Calculated properties

According to r2SCAN+rVV10, non-crystalline Se$_{74}$Ge$_{17}$Te$_{9}$ (remark: a learned potential made the glass) has a harmonic phonon specific heat at 100 K of 0.214 J/g·K, a harmonic phonon specific heat at 150 K of 0.252 J/g·K, a harmonic phonon specific heat at 200 K of 0.272 J/g·K, a harmonic phonon specific heat at 250 K of 0.282 J/g·K, a harmonic phonon specific heat at 300 K of 0.288 J/g·K and a harmonic phonon specific heat at 400 K of 0.294 J/g·K. According to r²SCAN, Ba$_{2}$Ca(HPO$_{4}$)$_{2}$(H$_{2}$PO$_{4}$)$_{2}$ in No. 14 has a nearest-neighbour bond length d(H–O) of 1.00 Å, a nearest-neighbour bond length d(P–O) of 1.51 Å, a nearest-neighbour bond length d(Ca–O) of 2.29 Å and a nearest-neighbour bond length d(Ba–O) of 2.68 Å. At the LDA level, ordered In$_{0.8}$Al$_{0.2}$As$_{0.2}$Sb$_{0.8}$ in No. 160 (remark: doubtful: it includes the strain energy of another functional's geometry) shows a ΔE$_{f}$ of -0.12 eV/atom. According to r2SCAN+rVV10, AcCuUS$_{5}$ in No. 15 has a mean net atomic charge of Cu from Bader analysis of 0.60 e, a mean net atomic charge of Ac from Bader analysis of 2.13 e, a mean net atomic charge of U from Bader analysis of 2.17 e and a mean net atomic charge of S from Bader analysis of -0.98 e. At the PBEsol level, MoPt2 in Immm (+0.8% biaxial strain in the (100) plane) shows a D(E) averaged from about 0.2 eV below to about 0.2 eV above E$_{F}$ of 0.620 states/eV per atom, an average band velocity magnitude at E$_{F}$ of 5.271 10⁵ m/s, an E(ε) − E(0) of 3.472 meV per atom and a ⟨σ$_{∥}$⟩ (tension positive) of 4.612 GPa. According to r2SCAN+U, Ba$_{4}$Sn$_{3}$VO$_{12}$ in No. 139 has an absolute local spin moment on V including SOC of 0.82 Bohr magnetons and a net spin moment μ$_{S}$ from a spin-orbit calculation of 1.00 μB per formula unit. At the r2SCAN+D3(BJ) level, HfW$_{2}$Se$_{8}$ in No. 164 (remark: doubtful) shows an effective mass of electrons of 0.74 m_0. At the r²SCAN level, Sc$_{2}$MnGe$_{2}$ in No. 12 (remark: metallic, and in good metals electrons carry most of the heat) shows a Pugh's ratio B/G of 1.44, a longitudinal acoustic velocity of 5.85 km s⁻¹, a transverse sound velocity of 3.51 km s⁻¹, a v$_{m}$ of 3.88 km s⁻¹, a T$_{D}$ of 440 K and a glass limit of κ$_{lat}$ of 1.0 W m-1 K-1.